First-principles data

r2SCAN run on Zr2ZnN [P63/mmc] finished: energy of formation = -1.06 eV per atom
r2SCAN+U run on AgNiGaF6 [P-31c] finished: energy of formation = -2.32 eV per atom
MS-B86bl run on ZnNi5 [Cmmm] (remark: doubtful: it includes the strain energy of another functional's geometry) finished: energy of formation = -0.07 eV per atom
r2SCAN run on Pr2MgPtO6 [P21/c] finished: energy of formation = -2.69 eV per atom
r2SCAN run on Ni3Sb2Se2 [C2/m] finished: energy of formation = -0.26 eV per atom
r2SCAN run on K4UO2(PO4)2 [P42/nmc] finished: energy of formation = -2.70 eV per atom
r2SCAN run on Sc2AgZn [Pmma] finished: energy of formation = -0.34 eV per atom
r2SCAN+U run on CaV0.375Zr0.625O3 [Pnma], random alloy finished: energy of formation = -3.38 eV per atom
r2SCAN run on Na2NbF7 [P-1], no spin finished: energy of formation = -3.30 eV per atom
r2SCAN run on YCrN2 [Pnma] finished: energy of formation = -1.31 eV per atom
r2SCAN+D3(BJ) run on InGa3Te2Se2 [R3m] finished: energy of formation = -0.49 eV per atom
r2SCAN+U run on RaVOF4 [Fdd2] finished: energy of formation = -3.47 eV per atom